## Ti$_2$MnNi$_2$Al$_5$ in No. 127
r2SCAN results
ω$_p$: 2.03 eV
rms Fermi velocity ⟨v_F²⟩^(1/2): 2.20 ×10⁵ m/s
ρ·λ: 28.8 ×10⁻¹⁶ Ω m²
plasma frequency along the direction where it is lowest: 1.96 eV
maximum Drude plasma frequency: 2.16 eV
figure of merit ρλ along the optimal transport axis: 23.1 ×10⁻¹⁶ Ω m²

## pyrite-type Ir$_3$Te$_8$ in No. 148
r²SCAN+rVV10 results
ω$_p$: 2.43 eV
rms Fermi velocity ⟨v_F²⟩^(1/2): 4.17 ×10⁵ m/s
ρ·λ: 36.6 ×10⁻¹⁶ Ω m²
plasma frequency along the direction where it is lowest: 1.66 eV
maximum Drude plasma frequency: 2.73 eV
figure of merit ρλ along the optimal transport axis: 29.6 ×10⁻¹⁶ Ω m²

## CmAs in Fm-3m
r²SCAN+rVV10 results
ω$_p$: 2.09 eV
rms Fermi velocity ⟨v_F²⟩^(1/2): 7.13 ×10⁵ m/s
ρ·λ: 84.7 ×10⁻¹⁶ Ω m²
transport spin polarization P$_t$: 95 %

## AgTe$_2$S in No. 8
r²SCAN+rVV10 results
ω$_p$: 3.11 eV
rms Fermi velocity ⟨v_F²⟩^(1/2): 5.52 ×10⁵ m/s
ρ·λ: 29.0 ×10⁻¹⁶ Ω m²
plasma frequency along the direction where it is lowest: 1.37 eV
maximum Drude plasma frequency: 4.06 eV
figure of merit ρλ along the optimal transport axis: 17.2 ×10⁻¹⁶ Ω m²